Within PBEsol+DMFT, TiSn3S2Se4Te2 in P3m1 (on the lattice of TiMo3S2Se4Te2) is found to have an electronic specific-heat coefficient γ of 18.49 mJ/(mol K²).
Within r2SCAN, LaMg₄Ge₂ in P4₂/mnm is found to have an energy above the ground-state hull of 34 meV per atom, an E_coh per atom of 3.09 eV atom⁻¹, an electronic DOS g(EF) of 0.29 per eV per atom, a γ_band of 4.83 mJ/(mol K²) and a density ρ of 4.06 g/cm^3.